DFT results

r2SCAN predicts that RuB2 in Pmmn has a unit cell volume of 53.94 Å³, a number of formula units Z of 2 and a volume per atom of 8.990 Å³.